Computed values

| Crystal | Symmetry | Functional | Result |
|---|---|---|---|
| LiCoPtS4 | Imma | r²SCAN | density of states effective mass for electrons 1.1 m0; effective density of states in the conduction band at 300 K 3.1e+19 per cm³; energy offset of the second conduction band from the first 0.00 eV; hole effective mass 3.0 m0; valence band DOS mass 9.2 m0; effective density of states for holes at T = 300 K 6.9e+20 per cm³ |
| HfNi12Zn3 | No. 123 | r²SCAN | formation energy -0.20 eV/atom |